NiSeO4 [Cmcm] by r2SCAN+U => field gradient Vzz (Ni) -3.80 ×10²¹ V/m², field gradient's asymmetry (Ni) 0.13, quadrupole coupling size (Ni) 14.9 MHz, highest NQR line (Ni) 7.46 MHz, field gradient Vzz (Se) -2.05 ×10²¹ V/m², field gradient's asymmetry (Se) 0.90